trigonal NaCuBrI (space group P3m1)
functional: DFT-PBEsol
unit cell volume (Z = 1): 120.3 Å³